DFT results

r2SCAN meta-GGA gives orthorhombic FePTa (210) in Pnma (top layer P, then Ta) an outward relaxation of surface P atoms relative to the slab center of 0.02 Å.
r²SCAN+rVV10 gives the (010) surface of Ca5Al2Bi6 in Pbam (ending in half a plane of CaBi2 over Ca) an outward relaxation of surface Ca atoms relative to the slab center of 0.01 Å.
r²SCAN+U gives orthorhombic CaFe$_{3}$O$_{5}$ (001) in Cmcm (top layer half a plane of Fe, then O) an outward relaxation of surface Fe atoms relative to the slab center of -0.31 Å.
r2SCAN meta-GGA gives xenotime yttrium(III) phosphate (100) (top layer O, then YPO$_{2}$) an outward relaxation of surface O atoms relative to the slab center of -0.02 Å.
r²SCAN+rVV10 predicts that rhombohedral Au$_{3}$Rb$_{3}$Sb$_{2}$ (01$\bar{1}$5) in R$\bar{3}$m (top layer half a plane of Au, then Sb) has an outward relaxation of surface Au atoms relative to the slab center of -0.58 Å.
r2SCAN meta-GGA predicts that palmierite-type tristrontium phosphate (01$\bar{1}$5) (top layer O, then 2 O) has an outward relaxation of surface O atoms relative to the slab center of 0.13 Å.
r²SCAN+rVV10 predicts that hexagonal Rb$_{2}$Se$_{2}$ (10$\bar{1}$0) in P$\bar{6}$2m (top layer Rb, then 2 Se, Rb and Rb$_{2}$Se$_{2}$) has an outward relaxation of surface Rb atoms relative to the slab center of -0.08 Å.
r2SCAN meta-GGA predicts that L12 titanium trialuminide (110) in Pm$\bar{3}$m (top layer half a plane of Al, then TiAl) has an outward relaxation of surface Al atoms relative to the slab center of -0.07 Å.
r2SCAN meta-GGA predicts that the (10-12) surface of CaScIrO6 in P-31c (ending in O over O, O and O) has an outward relaxation of surface O atoms relative to the slab center of -0.03 Å.
r2SCAN meta-GGA predicts that orthorhombic HfMnTi$_{2}$ (011) in Immm (top layer half a plane of Hf, then Ti) has an outward relaxation of surface Hf atoms relative to the slab center of -0.24 Å.
r2SCAN meta-GGA predicts that triclinic O$_{6}$Sb$_{2}$W (001) in P$\bar{1}$ (top layer 4 O, then 4 Sb) has an outward relaxation of surface O atoms relative to the slab center of 0.03 Å.
r²SCAN+U gives triclinic RbMnCl$_{3}$·2H$_{2}$O (011) in P$\bar{1}$ (top layer Rb, then Cl) an outward relaxation of surface Rb atoms relative to the slab center of -0.29 Å.